Compound, Symmetry, Theory, Result
Co2NiPt, P42/mmc, r²SCAN, unit cell volume (8 atoms) 96.72 Å³
NaLaPo2, R-3m, r2SCAN+rVV10, volume of the conventional unit cell (hexagonal axes) 435.8 Å³; number of formula units Z 3; volume per atom 36.32 Å³
B5SeS4, C2/m, r²SCAN, cell volume V (40 atoms) 619.6 Å³
In2GaAlP4, Fmm2, vdW-DF, cell volume (64 atoms) 1584 Å³; volume per atom 24.75 Å³